When Ni2RhGa (space group #123) is calculated with r2SCAN, the total magnetic moment is 1.4 μB per formula unit.
We ran r²SCAN+U on TlY16Ni14PaO56 (space group #12) and found that its total magnetic moment is 0.00 μB per formula unit.
When In2TeCl6 (space group Fm-3m) is calculated with r²SCAN+rVV10, the magnetic moment is 0.00 μB/formula unit.
We ran PBEsol on Tb2TiN2S2 (space group #64) (remark: 4f moments left out) and found that its net magnetic moment is 0.00 μB/formula unit.
We ran r2SCAN on Cd2Te3O8 (space group #5) and found that its total magnetic moment is 0.00 μB/formula unit.
We ran r²SCANh on Ca7PtGe16O40 (space group Pm) and found that its magnetic moment is 0.00 μB/formula unit.
We ran r²SCAN+U+rVV10 on KFePO4 (space group #31) and found that its magnetic moment per formula unit is 0.00 μB.
When Ni28Pt4Ge30BAs (space group #1) is calculated with r2SCAN, the net magnetic moment is 0.00 μB per formula unit.
When NbOsB (space group #189) is calculated with r2SCAN, the total spin moment is 0.00 μB/formula unit.
We ran LDA on VSe2 (space group R-3m) and found that its total spin moment is 0.00 μB/formula unit.
When CrMn4SiB2 (space group I4/mcm) is calculated with r2SCAN, the total spin moment is 8.93 μB/formula unit.
We ran r2SCAN on Co3Ge2 (space group #166) and found that its total spin moment per formula unit is 0.00 μB.